{"compound": "Mo1 Se1 Te1", "space_group": "Cm", "method": "PET-OMat-S+D3(BJ) (machine-learned potential)", "volume of the conventional unit cell (24 atoms) [Å³]": 530.6, "volume per atom [Å³]": 22.11}
{"compound": "Li1 O4 V2", "space_group": "Imma", "method": "r²SCAN+U", "volume of the conventional unit cell (Z = 4) [Å³]": 281.7, "volume per atom [Å³]": 10.06}
{"compound": "Au3 Sb2 Sn1", "space_group": "Fmmm", "method": "HSE06 hybrid DFT", "volume of the conventional unit cell [Å³]": 558.2, "number of formula units Z": 4}
{"compound": "Bi2 Na2 O2 S1 Se1", "space_group": "P4mm", "method": "DFT-LDA", "volume of the conventional unit cell (8 atoms) [Å³]": 145.3}